{"formula": "cubic Cr4MnCdS8", "sg": "F-43m, no. 216", "xc": "HSE06", "computed minimum direct band gap [eV]": 2.06}
{"formula": "monoclinic Ti2La2O7", "sg": "P21, no. 4", "case": "geometry optimized with r2SCAN", "xc": "HSE06 with spin-orbit coupling", "computed minimum direct band gap [eV]": 4.49, "observed": "optical gap = 4.0 eV"}
{"formula": "rhombohedral NpIn2CsCl6", "sg": "R3, no. 146", "xc": "HSE06", "computed minimum direct band gap [eV]": 3.66}
{"formula": "mohite (SnCu2S3)", "xc": "HSE06", "computed minimum direct band gap [eV]": 0.58, "computed Eg^SOC [eV]": 0.57, "computed minimum direct band gap with spin-orbit coupling [eV]": 0.57}
{"formula": "orthorhombic MoCa2SrN4", "sg": "Pbca, no. 61", "xc": "HSE06", "computed minimum direct band gap [eV]": 3.45, "computed Eg^SOC [eV]": 3.44}
{"formula": "monoclinic HoKSiS4", "sg": "P21, no. 4", "xc": "HSE06", "remark": "4f levels left out", "computed minimum direct band gap [eV]": 3.95}
{"formula": "inverse weberite MnGaF5·2H2O", "xc": "r2SCAN+U", "computed minimum direct band gap [eV]": 3.88}
{"formula": "triclinic C3H7O2N", "sg": "P-1, no. 2", "xc": "HSE06", "computed minimum direct band gap [eV]": 7.57, "computed Eg^SOC [eV]": 7.51}
{"formula": "cubic Ti3Mn2O8", "sg": "P4332, no. 212", "xc": "HSE06", "computed minimum direct band gap [eV]": 3.91, "ρ [g/cm3]": 4.08, "formation energy with respect to competing phases [meV atom⁻¹]": 8}
{"formula": "monoclinic OsTl2KCl8", "sg": "P2/m, no. 10", "xc": "HSE06", "computed minimum direct band gap [eV]": 0.80}
{"formula": "monoclinic YbCs2P2O7", "sg": "Cm, no. 8", "xc": "HSE06", "computed minimum direct band gap [eV]": 2.33, "computed Eg^SOC [eV]": 1.72, "computed minimum direct band gap with spin-orbit coupling [eV]": 1.72}
{"formula": "HgInAsSe", "sg": "R3m", "xc": "HSE06", "computed minimum direct band gap [eV]": 0.20}
{"formula": "triclinic WFeLaCaO6", "sg": "P1, no. 1", "xc": "HSE06", "computed minimum direct band gap [eV]": 1.43}
{"formula": "orthorhombic Er2TeSe2", "sg": "Immm, no. 71", "xc": "HSE06", "remark": "4f levels left out", "computed minimum direct band gap [eV]": 2.59, "computed Eg^SOC [eV]": 1.85}
{"formula": "monoclinic CuLa3Se6", "sg": "P21/m, no. 11", "xc": "HSE06", "computed minimum direct band gap [eV]": 1.78, "computed Eg^SOC [eV]": 1.74}
{"formula": "monoclinic NaZrO5P", "sg": "C2/c, no. 15", "xc": "r²SCAN", "computed minimum direct band gap [eV]": 4.69}